Simulation summary

compound & space group & functional & cell volume per atom [Å³ per atom] \\
\hline
SrCu3Ga2 & Cmmm & r2SCAN meta-GGA & 16.8 \\